Computed values

According to PBE0, monoclinic monocalcium dialuminate (C2/c) has a conventional cell volume (Z = 4) of 596.8 Å³.
At the rSCAN level, trigonal MgZn3S2Se2 (P3m1) shows a conventional cell volume (8 atoms) of 174.9 Å³ and a volume per atom of 21.87 Å³.
According to r²SCAN, monoclinic Zr3TiN (C2/m) has a conventional cell volume (Z = 4) of 369.2 Å³.
According to r²SCAN, orthorhombic CoRhO4 (Fdd2) has a conventional cell volume of 452.6 Å³, a number of atoms in the cell of 48 and a volume per atom of 9.430 Å³.
According to r²SCAN, cubic Ce3Sn (Pm-3m) (remark: doubtful) has a conventional cell volume (Z = 1) of 115.5 Å³ and a volume per atom of 28.87 Å³.
At the GFN1-xTB (tight binding) level, Al8P3As5 (Pm) shows a conventional cell volume of 344.2 Å³, a number of formula units Z of 1 and a volume per atom of 21.51 Å³.
According to r2SCAN+rVV10, NaTlSbBr6 (P312) has a conventional cell volume (9 atoms) of 303.5 Å³.
According to revPBE+D3, CoGa2O4 (Imma) (remark: D3 may have made this false) has a conventional cell volume (28 atoms) of 291.8 Å³.
At the r²SCAN level, MnNi3N (P4/mmm) shows a conventional cell volume of 53.00 Å³, a number of formula units Z of 1 and a volume per atom of 10.60 Å³.
According to PBEsol, NbVCo (Imma) has a conventional cell volume (12 atoms) of 161.0 Å³ and a volume per atom of 13.42 Å³.
At the r²SCAN level, monoclinic Na6AsPS8 (Pm) shows a conventional cell volume (16 atoms) of 419.5 Å³.
At the r2SCAN+rVV10 level, orthorhombic silver(I) tricyanomethanide (Ima2) shows a conventional cell volume (32 atoms) of 474.9 Å³ and a volume per atom of 14.84 Å³.